Computed values

PtNaCsCl6 (space group P312, trigonal) / r2SCAN+rVV10 / energy of formation -1.4 eV/atom
Th2YCs3Te6 (space group C2/m, monoclinic) / r2SCAN+rVV10 / energy of formation -1.5 eV/atom
BaAl12O19 (space group P63mc) / DFT-r2SCAN / energy of formation -3.3 eV/atom
InIrCl6 (space group C2) / r2SCAN+rVV10 / energy of formation -1.1 eV/atom
TiSc5N6 (space group P-1, triclinic), no spin / DFT-r2SCAN / energy of formation -2.1 eV/atom
Ruddlesden-Popper MnSr2O4 / DFT-r2SCAN / energy of formation -2.8 eV/atom
K2SnN6H12 (space group R-3, rhombohedral) / DFT-r2SCAN / energy of formation -0.4 eV/atom
In2NiBa6 (space group P-62m, hexagonal) / DFT-PBEsol / energy of formation -0.1 eV/atom
Bi2LaLi3Te2O12 (space group I41/acd, tetragonal) / DFT-r2SCAN / energy of formation -1.9 eV/atom
Cu2SiS2Te (space group Imm2, orthorhombic) / DFT-PBEsol / energy of formation -0.3 eV/atom
SnAg3Pd12 (space group P4/mmm, tetragonal) / TM (remark: doubtful: it includes the strain energy of another functional's geometry) / energy of formation -0.2 eV/atom
CeRhAs (space group Pnma) / DFT-HSE06 / energy of formation -1.3 eV/atom
IrRuW2 (space group I4/mmm, tetragonal) / DFT-r2SCAN / energy of formation -0.1 eV/atom
Ta12O29 (space group C2/m, monoclinic) / DFT-r2SCAN / energy of formation -3.0 eV/atom
Y2ScInN4 (space group P4/mmm) / DFT-r2SCAN / energy of formation -1.5 eV/atom
Hg2Zn3CdS5Se (space group Cm, monoclinic) / PET-MAD-S 1.6 (machine-learned potential) / energy of formation -0.7 eV/atom
PdHf2 (space group Fd-3m, cubic) / DFT-r2SCAN / energy of formation -0.4 eV/atom
RbBiS4C4N4 (space group P21212, orthorhombic) / DFT-r2SCAN / energy of formation 0.0 eV/atom
C14H14Cl2N2OZn (space group P-1) / r2SCAN+rVV10 / energy of formation -0.2 eV/atom
Cr2Nb3 (space group P4/mmm, tetragonal) / mBEEF / energy of formation 0.1 eV/atom
FePt6Hg (space group P4/mmm) / rMS-RPBEl (remark: doubtful: it includes the strain energy of another functional's geometry) / energy of formation -0.1 eV/atom
CsCl-type TlSm / DFT-r2SCAN / energy of formation -0.4 eV/atom
Ga3ZnMg3Ge2 (space group P-62m, hexagonal) / DFT-r2SCAN / energy of formation -0.1 eV/atom
alpha-Ta2SrO6 / DFT-r2SCAN / energy of formation -3.3 eV/atom